First-principles data

Crystal	Space group	System	Method	Result
ordered Hg0.25Mg0.75S0.25Te0.75	Amm2	-	DFT (PBEsol)	lowest optical phonon at the zone centre (negative if imaginary) 20.95 cm⁻¹
TaO2H	R3m	-	DFT-LDA	lowest optical phonon at the zone centre (negative if imaginary) 396.4 cm⁻¹
AgTi4	I4/mmm	[100]–[001] shear strain: +4.5%	HSE06 hybrid DFT	lowest optical phonon at the zone centre (negative if imaginary) 93.31 cm⁻¹
Ir2CdAl	P4/mmm	-	rev-vdW-DF2	lowest optical phonon at the zone centre (negative if imaginary) 95.19 cm⁻¹
ScPd2Al3	P6/mmm	-	HSE06 hybrid DFT	lowest optical phonon at the zone centre (negative if imaginary) 43.83 cm⁻¹
InCl2I	C2/m	-	DFT-LDA	lowest optical phonon at the zone centre (negative if imaginary) -38.84 cm⁻¹
LiMoCl6	R-3	-	vdW-DF	lowest optical phonon at the zone centre (negative if imaginary) 86.55 cm⁻¹
HfZrTiS6	Cm	+2.4% strain along the [010] axis, no transverse cell relaxation	r2SCAN+D3(BJ)	lowest optical phonon at the zone centre (negative if imaginary) -32.11 cm⁻¹
HgBe3S2Se2	Pmm2	-	r2SCAN meta-GGA	lowest optical phonon at the zone centre (negative if imaginary) 28.71 cm⁻¹; mean electronic relative permittivity 6.290; long-wavelength refractive index (mean over directions) 2.508
K3SeO4H	P-43m	-	r2SCAN+D4	lowest optical phonon at the zone centre (negative if imaginary) 60.20 cm⁻¹; mean electronic relative permittivity 2.410; long-wavelength refractive index (mean over directions) 1.552; birefringence (extraordinary less ordinary index) 0.000
monoclinic zirconium molybdate	C2/c	+2% strain along the [100] axis, no transverse cell relaxation	DFT (PBEsol)	lowest optical phonon at the zone centre (negative if imaginary) 65.42 cm⁻¹; mean electronic relative permittivity 4.943; long-wavelength refractive index (mean over directions) 2.223
KNa2P	Pmmn	+1.5% biaxial (001) strain at constant perpendicular cell length	WC	lowest optical phonon at the zone centre (negative if imaginary) 29.89 cm⁻¹
ordered Cs0.5Rb0.5HBr2	I422	-	PET-OMat-S (machine-learned potential)	lowest optical phonon at the zone centre (negative if imaginary) 31.74 cm⁻¹
MgHg2O3	Pmm2	-	SevenNet-l3i5 (machine-learned potential)	lowest optical phonon at the zone centre (negative if imaginary) 11.60 cm⁻¹
CuCd2InSe4	I-42m	-	DFT (PBEsol)	lowest optical phonon at the zone centre (negative if imaginary) 46.71 cm⁻¹
ordered W0.75Mo0.25S0.75Se1.25	P3m1	under 3 GPa	rVV10	lowest optical phonon at the zone centre (negative if imaginary) 20.75 cm⁻¹